| compound | space group | theory | remark | result |
|---|---|---|---|---|
| tetragonal MnNi7As2Te2 | I4/mmm, #139 | DFT-r2SCAN | - | net magnetic moment per formula unit 4.28 μB |
| cubic Ca3Pt6Al2 | Im-3m, #229 | DFT-r2SCAN | - | net moment 0.31 μB/formula unit |
| orthorhombic CeAu2Ge2 | Fmmm, #69 | DFT-PBEsol | another spin order may be lower | total magnetic moment 0.74 μB per formula unit |
| monoclinic Ag2CdSiTeSe3 | Cm, #8 | r2SCANh | - | net moment 0.00 μB per formula unit |
| monoclinic manganese thiophosphate | C2/m, #12 | RPBE | not the ground state | total spin moment 4.96 μB per formula unit |
| hexagonal diyttrium dioxide sulfide | P6_3/mmc, #194 | rev-vdW-DF2 | - | total magnetic moment 0.00 μB/formula unit |
| monoclinic SrIrO4 | Cm, #8 | DFT-r2SCAN | - | magnetic moment 0.33 μB per formula unit |
| cubic VMn3C | Pm-3m, #221 | DFT-r2SCAN | - | total spin moment 6.22 μB/formula unit |
| CsLaTe2 | P63/mmc | DFT-PBE | - | net moment 0.00 μB/formula unit |
| orthorhombic MnRhNiZn | Pmmm, #47 | PBEsol+SOC | another spin order may be lower | total spin moment per formula unit 4.17 μB |
| monoclinic NbSbO4 | C2/c, #15 | DFT-r2SCAN | - | magnetic moment per formula unit 0.00 μB |
| LaFeB4 | Pbam | DFT-r2SCAN | the magnetic order is undecided | net moment 0.00 μB per formula unit |
| L12 CrPt3 | - | AM05 | - | net magnetic moment 2.62 μB per formula unit |
| AgInBr2 | Cmcm | HSEsol | - | magnetic moment 0.00 μB per formula unit |
| cubic Ta4Co8Ga3Al | Pm-3m, #221 | DFT-r2SCAN | - | total spin moment 8.0 μB per formula unit |
| hexagonal BiVSe4 | P-6m2, #187 | PBE+D3(BJ) | another spin order may be lower | net moment per formula unit 0.98 μB |
| cubic TiNb3Co8Al4 | Pm-3m, #221 | SCAN+rVV10 | another spin order may be lower | total spin moment 7.00 μB per formula unit |
| triclinic SrLa8Zr7N16 | P1, #1 | DFT-r2SCAN | - | magnetic moment per formula unit 0.00 μB |
| tetragonal silver aluminum ditelluride | P4_12_12, #92 | r2SCAN+rVV10 | - | net magnetic moment 0.00 μB per formula unit |
| orthorhombic lithium chloride | Pnma, #62 | DFT-r2SCAN | - | magnetic moment per formula unit 0.00 μB |
| ilmenite TiFeO3 | R-3, #148 | DFT-r2SCAN | - | magnetic moment 4.0 μB per formula unit |
| zincblende cadmium(II) selenide | - | r2SCAN+rVV10 | - | net magnetic moment 0.00 μB/formula unit |
| cubic Sr2MnWO6 | Fm-3m, #225 | DFT-PBEsol | other calculations of this phase find no net moment | net moment 3.28 μB per formula unit |
| monoclinic K2Ni2CoO6 | C2/m, #12 | r2SCAN+U | - | magnetic moment per formula unit 0.00 μB |
| rhombohedral TaNbC2 | R-3m, #166 | r2SCAN+rVV10 | - | net magnetic moment 0.00 μB/formula unit |
| Heusler MnFe2Si | - | DFT-PBE | not the ground state | magnetic moment 3.00 μB/formula unit |
| Ba2Cr2SiO7 | P21 | PBE+U | another spin order may be lower | magnetic moment per formula unit 6.0 μB |
| tetragonal HfNb7Si8O32 | I-42m, #121 | DFT-r2SCAN | the magnetic order is undecided | total magnetic moment per formula unit 1.00 μB |
| rhombohedral La4N3 | R-3m, #166 | r2SCAN+rVV10 | - | magnetic moment 0.00 μB per formula unit |
| cubic Ce4Ir3 | I-43d, #220 | DFT-r2SCAN | the magnetic order is undecided | magnetic moment 3.1 μB/formula unit |
| CaI2 | P42/m | DFT-r2SCAN | - | net moment 0.00 μB per formula unit |
| monoclinic Y3Pa4C10 | C2/m, #12 | DFT-r2SCAN | - | magnetic moment per formula unit 0.00 μB |